First-principles data

- monoclinic Sr5CaBr12 (#12): r2SCAN+rVV10 electric field gradient Vzz at Ca 1.17 ×10²¹ V/m², asymmetry parameter of the electric field gradient at Ca 0.00, unsigned quadrupole coupling constant (QCC) of Ca 1.15 MHz, highest-frequency Ca NQR line 0.247 MHz
- monoclinic Ba6SbSe2I3 (#12): r2SCAN+rVV10 electric field gradient Vzz at Sb 2.89 ×10²¹ V/m², asymmetry parameter of the electric field gradient at Sb 0.06, unsigned quadrupole coupling constant (QCC) of Sb 37.9 MHz, highest-frequency Sb NQR line 11.4 MHz, electric field gradient Vzz at Se 2.03 ×10²¹ V/m², asymmetry parameter of the electric field gradient at Se 0.04
- tetragonal SrLa8Co4 (#87): r2SCAN electric field gradient Vzz at Sr 0.07 ×10²¹ V/m², asymmetry parameter of the electric field gradient at Sr 0.00, unsigned quadrupole coupling constant (QCC) of Sr 0.508 MHz, highest-frequency Sr NQR line 0.085 MHz, electric field gradient Vzz at Co 2.45 ×10²¹ V/m², asymmetry parameter of the electric field gradient at Co 0.05
- monoclinic CoZrBr6 (#15): r2SCAN+U+rVV10 electric field gradient Vzz at Co 8.09 ×10²¹ V/m², asymmetry parameter of the electric field gradient at Co 0.01, unsigned quadrupole coupling constant (QCC) of Co 82.2 MHz, highest-frequency Co NQR line 17.6 MHz, electric field gradient Vzz at Zr 0.184 ×10²¹ V/m², asymmetry parameter of the electric field gradient at Zr 0.58
- Tm3Ni13B2 (P6/mmm): r2SCAN electric field gradient Vzz at B -0.69 ×10²¹ V/m², asymmetry parameter of the electric field gradient at B 0.00, unsigned quadrupole coupling constant (QCC) of B 0.680 MHz, highest-frequency B NQR line 0.340 MHz
- tetragonal BaAuInGe2 (#107): r2SCAN electric field gradient Vzz at Ba 1.94 ×10²¹ V/m², asymmetry parameter of the electric field gradient at Ba 0.00, unsigned quadrupole coupling constant (QCC) of Ba 11.1 MHz, highest-frequency Ba NQR line 5.54 MHz, electric field gradient Vzz at In -6.02 ×10²¹ V/m², asymmetry parameter of the electric field gradient at In 0.00
- tetragonal YPtAl5 (#123): r2SCAN electric field gradient Vzz at Y 0.76 ×10²¹ V/m², asymmetry parameter of the electric field gradient at Y 0.00
- trigonal NaAcBe2H8 (#147): r2SCAN electric field gradient Vzz at Be 0.45 ×10²¹ V/m², asymmetry parameter of the electric field gradient at Be 0.00, unsigned quadrupole coupling constant (QCC) of Be 0.579 MHz, highest-frequency Be NQR line 0.290 MHz
- triclinic KY2CuBr8 (#2): r2SCAN+rVV10 electric field gradient Vzz at K 1.97 ×10²¹ V/m², asymmetry parameter of the electric field gradient at K 0.93, unsigned quadrupole coupling constant (QCC) of K 2.88 MHz, highest-frequency K NQR line 1.63 MHz, electric field gradient Vzz at Y -4.51 ×10²¹ V/m², asymmetry parameter of the electric field gradient at Y 0.75
- tetragonal MnPd3Al4 (#123): r2SCAN electric field gradient Vzz at Mn 2.63 ×10²¹ V/m², asymmetry parameter of the electric field gradient at Mn 0.00, unsigned quadrupole coupling constant (QCC) of Mn 21.0 MHz, highest-frequency Mn NQR line 6.29 MHz
- monoclinic RbAlThTe4 (#11): r2SCAN+rVV10 electric field gradient Vzz at Rb 1.53 ×10²¹ V/m², asymmetry parameter of the electric field gradient at Rb 0.63, unsigned quadrupole coupling constant (QCC) of Rb 4.93 MHz, highest-frequency Rb NQR line 2.62 MHz, electric field gradient Vzz at Al 0.82 ×10²¹ V/m², asymmetry parameter of the electric field gradient at Al 0.92
- ZnTiSn(PO4)3 (R3c): r2SCAN+U electric field gradient Vzz at Zn -1.99 ×10²¹ V/m², asymmetry parameter of the electric field gradient at Zn 0.00, unsigned quadrupole coupling constant (QCC) of Zn 5.87 MHz, highest-frequency Zn NQR line 1.76 MHz, electric field gradient Vzz at Ti -9.15 ×10²¹ V/m², asymmetry parameter of the electric field gradient at Ti 0.00